First-principles data

r²SCAN predicts that GaRu (C2/m, monoclinic) has an EFG tensor eigenvalue Vzz for Ru of -0.86 ×10²¹ V/m², an EFG asymmetry parameter η at the Ru site of 0.49, a size of the Ru NMR quadrupolar coupling CQ of 9.61 MHz, a highest ν_NQR(Ru) of 2.76 MHz, an EFG tensor eigenvalue Vzz for Ga of -6.36 ×10²¹ V/m² and an EFG asymmetry parameter η at the Ga site of 0.28.
r2SCAN+rVV10 with HSE06 band edges predicts that an O_Sb center in ordered AlSb0.5As0.5 (I-42d, tetragonal) (Δμ at the growth limit of lowest defect ΔHf) (remark: further charges may be stable) has an E_f(q = +1, EF = E_VBM) of 2.52 eV, an E_f(q = 0, EF = E_VBM) of 3.46 eV, an E_f(q = -1, EF = E_VBM) of 4.36 eV, an E_f(q = -2, EF = E_VBM) of 6.39 eV and an E_f(q = -3, EF = E_VBM) of 8.41 eV.
PBEsol gives O5Sn2Te (P-42_1c, tetragonal) a hole effective mass mh* harmonically averaged over directions of 3.238 m_e, a shear modulus (VRH average) of 15.85 GPa, a Hill-averaged Young's modulus of 38.08 GPa, a C11 of 37.55 GPa and a C12 of 15.29 GPa.
r2SCAN+rVV10 predicts that BiSF (Pnma) has a hole DOS effective mass of 3.4 m_e, an effective density of states for holes at T = 300 K of 1.6e+20 cm⁻³ and a splitting of the top two valence bands of 0.00 eV.
r²SCAN gives Cd3S2Te4Zn3 (P3m1, trigonal) (+1.12% shear, axes [1-100] and [0001]) a lowest ω_opt(Γ) (< 0 if imaginary) of 20.07 cm⁻¹.
r²SCAN predicts that the (131) surface of MoAl2 (Cmcm) has a vacuum work function of 4.54 eV.
r²SCAN predicts that Ga2La5Pt (Pbam, orthorhombic) has a (ρλ)_max (worst transport axis) of 35.3 ×10⁻¹⁶ Ω m².
r²SCAN predicts that InPt3Si4Sr2 (P-4m2, tetragonal) has a shear modulus G of 46.5 GPa, an E-modulus of 123 GPa, a Poisson's coefficient ν of 0.32, a volumetric mass density of 8.55 g/cm³, a bulk modulus (K) of 114 GPa and a universal elastic anisotropy (AU) of 0.18.
r2SCAN with HSE06 band edges predicts that interstitial O in two-layer pseudowollastonite (CaSiO3) (C2/c) (in the growth that favours it most) has an E_f(q = +2, EF = E_VBM) of 1.20 eV, an E_f(q = +1, EF = E_VBM) of 1.57 eV, an E_f(q = 0, EF = E_VBM) of 2.58 eV, an E_f(q = -1, EF = E_VBM) of 5.59 eV and an E_f(q = -2, EF = E_VBM) of 7.70 eV.
r²SCAN gives N3TiZr2 (Immm, orthorhombic) an imaginary part of the interband dielectric function at 0.5 eV of 37, an imaginary part of the interband dielectric function at 0.75 eV of 9.4, an imaginary part of the interband dielectric function at 1 eV of 4.8, an imaginary part of the interband dielectric function at 1.25 eV of 3.5, an imaginary part of the interband dielectric function at 1.5 eV of 2.9 and an imaginary part of the interband dielectric function at 2 eV of 2.4.
HSE06 gives CaCl6Pa (R-3, rhombohedral) a theoretical electronic band gap of 3.35 eV.
PBEsol gives Co3Fe2Ga (P-3m1, trigonal) an E_f of -0.16 eV per atom.
r²SCAN gives Ba3O9Pt2 (R-3c, rhombohedral) (at 600 kelvin) an upper cut-off frequency enclosing 50% of the integrated spectral thermal conductivity κ(ω) for 100 nm grains of 53 cm⁻¹ and an upper cut-off frequency enclosing 90% of the integrated spectral thermal conductivity κ(ω) for 100 nm grains of 119 cm⁻¹.
r2SCAN-L gives AuBeO4V (I-4, tetragonal) an average volume per atom of 13.1 Å3/atom.
r²SCAN predicts that Nb4Ir5Zn (P4/mmm) has an average interband ε₂ between 800 and 2500 nm of 24.
PET-OMAD-S+D3(BJ) (machine-learned potential) gives Ag2CdSiTe4 (I-42m, tetragonal) a lowest ω_opt(Γ) (< 0 if imaginary) of 29.31 cm⁻¹, a lattice thermal conductivity at 300 K, averaged over x, y and z of 0.645 W/m-K, a 300 K lattice thermal conductivity (LTC) transverse to the c axis of 0.678 W/m-K, a lattice contribution to the c-axis thermal conductivity at 300 K of 0.579 W/m-K and a Tr(κL)/3 at 300 K with zero isotopic mass variance of 0.648 W/m-K.
r2SCAN+rVV10 with HSE06 band edges gives In2O3 (0001) (corundum type) covered by Cu (001) an n-type Schottky barrier of -0.48 eV.
r2SCAN+U predicts that BaF7TiZn (P2_1/c, monoclinic) has a mean net atomic charge of Ba from Bader analysis of 1.77 e, a mean net atomic charge of Zn from Bader analysis of 1.51 e, a mean net atomic charge of Ti from Bader analysis of 2.20 e and a mean net atomic charge of F from Bader analysis of -0.78 e.
r2SCAN+rVV10 gives AlBiCl4S (I-4, tetragonal) a mean net atomic charge of Bi from Bader analysis of 1.49 e, a mean net atomic charge of Al from Bader analysis of 2.46 e, a mean net atomic charge of S from Bader analysis of -0.77 e and a mean net atomic charge of Cl from Bader analysis of -0.79 e.
r²SCAN gives AgMgRhY (F-43m, cubic) a distance between the nearest magnesium and rhodium atoms of 2.92 angstrom, a distance between the nearest yttrium and silver atoms of 2.92 angstrom and a distance between the nearest yttrium and rhodium atoms of 2.92 angstrom.
r2SCAN+rVV10 gives Ag3Na2RbSb2 (R-3m, rhombohedral) a hull distance of 0.0 meV atom⁻¹, a cohesive energy of 2.63 eV per atom, a volumetric mass density of 5.32 g/cm³ and a formation energy with SOC of -0.357 eV per atom.
r2SCAN+rVV10 predicts that Br6CsCuSc (P1, triclinic) has a hole effective mass at 13 degrees from the crystallographic c direction of 2.9 m_e, a hole mass along an axis tilted 6° from [1−10] of 3.5 m_e and a hole mass along an axis tilted 20° from [111] of 6.8 m_e.
r²SCAN predicts that LaNi4Ga6 (P-6m2) has a mean net atomic charge of La from Bader analysis of 1.50 e, a mean net atomic charge of Ni from Bader analysis of -0.56 e and a mean net atomic charge of Ga from Bader analysis of 0.12 e.
r2SCAN with HSE06 band edges predicts that a Li_Zn center in kesterite Ag2GeS4Zn (I-4, tetragonal) has a number of unpaired electrons (q = 0) of 1 and a number of unpaired electrons (q = -1) of 0.00.